Computed values

compound	space group	theory	result
MgCd2O3	Cc	DFT-r2SCAN	max. EO coefficient r_ij 5.25 pm/V; (n³r)_max 49.2 pm/V; largest electro-optic n³r normalised to the permittivity along the field 5.60 pm/V
CsPbF3	R3c	DFT-r2SCAN	max. EO coefficient r_ij 9.41 pm/V; (n³r)_max 43.6 pm/V; largest electro-optic n³r normalised to the permittivity along the field 3.20 pm/V
CuAlGeTe4	I-4	r²SCAN and r²SCAN+rVV10	max. EO coefficient r_ij 9.77 pm/V; (n³r)_max 403 pm/V; largest electro-optic n³r normalised to the permittivity along the field 29.2 pm/V
defect chalcopyrite In2Se4Zn	-	r²SCAN and r²SCAN+rVV10	max. EO coefficient r_ij 4.44 pm/V; (n³r)_max 80.0 pm/V; largest electro-optic n³r normalised to the permittivity along the field 7.82 pm/V
monoclinic BaGa2Mg2N4	Cm	DFT-r2SCAN	max. EO coefficient r_ij 3.77 pm/V; (n³r)_max 51.8 pm/V; largest electro-optic n³r normalised to the permittivity along the field 3.18 pm/V
chalcopyrite In0.5Al0.5As	-	r²SCAN and r²SCAN+rVV10	max. EO coefficient r_ij 2.38 pm/V; (n³r)_max 73.2 pm/V; largest electro-optic n³r normalised to the permittivity along the field 5.96 pm/V
KCd(CO3)F	P-6c2	DFT-r2SCAN	max. EO coefficient r_ij 3.32 pm/V; (n³r)_max 14.4 pm/V; largest electro-optic n³r normalised to the permittivity along the field 1.64 pm/V
orthorhombic ordered W0.5Mo0.5Se2	Cmm2	r²SCAN and r²SCAN+rVV10	max. EO coefficient r_ij 0.36 pm/V; (n³r)_max 17.3 pm/V; largest electro-optic n³r normalised to the permittivity along the field 1.16 pm/V
CaYAl3O7	Cmm2	DFT-r2SCAN	max. EO coefficient r_ij 0.61 pm/V; (n³r)_max 3.33 pm/V; largest electro-optic n³r normalised to the permittivity along the field 0.33 pm/V
orthorhombic Ag3PSe4	Pmn21	DFT-r2SCAN	max. EO coefficient r_ij 3.49 pm/V; (n³r)_max 82.9 pm/V; largest electro-optic n³r normalised to the permittivity along the field 7.00 pm/V
cubic N12OP6Zn4	I-43m	DFT-r2SCAN	max. EO coefficient r_ij 1.23 pm/V; (n³r)_max 10.3 pm/V; largest electro-optic n³r normalised to the permittivity along the field 1.20 pm/V; n 2.035
Pb4Zr3TiO12	Pm	DFT-r2SCAN	max. EO coefficient r_ij 18.0 pm/V; (n³r)_max 232 pm/V; largest electro-optic n³r normalised to the permittivity along the field 6.19 pm/V